DFT results

stillwellite-type BaBPO₅ | r²SCAN | magnetic moment 0.00 μB/formula unit
MnZnS₂ (P4̄m2, No. 115) | B1WC | magnetic moment 0.00 μB/formula unit
chalcopyrite ZnSnAs2 (I-42d) | PBE | magnetic moment 0.00 μB/formula unit
Ce₂Ni₁₂P₇ (P6̄, No. 174) | r²SCAN | magnetic moment 1.39 μB/formula unit
MAX-phase V₂GeC | BLYP | magnetic moment 0.00 μB/formula unit
SrCrSi₂O₇ (Cmcm, No. 63) | PBE+U | magnetic moment 0.00 μB/formula unit
Al₂SbP (I4̄2d, No. 122) | HSE06+D3 | magnetic moment 0.00 μB/formula unit
La₃Te₂S (P3̄m1, No. 164) | PBEsol | magnetic moment 0.00 μB/formula unit